Calculated properties

With MACE-MPA-0 (machine-learned potential), we obtain for Ag<sub>2</sub>ScO<sub>4</sub> (space group I4<sub>1</sub>/a) an elastic constant C44 of 39.63 GPa, a Poisson's ratio (Hill average) of 0.344, a longitudinal speed of sound in a polycrystal of 5.654 km/s, a transverse speed of sound in a polycrystal of 2.756 km/s and an elastic Debye temperature of 405.1 K.
With GGA-PBEsol, we obtain for Li2S (space group P63/mmc) (remark: doubtful) a lattice constant c of 7.053 Å.